crystal  symmetry  functional  vibrational entropy (50 K) [J/(mol K)]  vibrational entropy (100 K) [J/(mol K)]  vibrational entropy (200 K) [J/(mol K)]  vibrational entropy (298 K) [J/(mol K)]  vibrational entropy (600 K) [J/(mol K)]  vibrational entropy (1000 K) [J/(mol K)]
NaZnF3  Pnma  r2SCAN  9.0  35.5  90.0  131.5  213.0  275.5
La2Hf2O5S2  I4/mmm  r2SCAN  20  74  185  270  443  579
CaPtIn2  Cmcm  r2SCAN  24.0  67.2  127.6  165.6  234.4  284.8
Ba2Zn2As2O  C2/m  r2SCAN  35.7  102.2  200.2  264.6  383.6  471.8
EuIrAgH6  F-43m  r2SCAN  35.1  76.5  133.2  175.5  274.5  366.3
Ca5MnO6  C2/m  r2SCAN+U  7  47  155  248  438  587
Ag2Al2TeS3  C2  r2SCAN  49.6  111.2  206.4  274.4  405.6  505.6
Ca2GaMoO6  P2_1/c  r2SCAN+U  7  39  120  191  343  465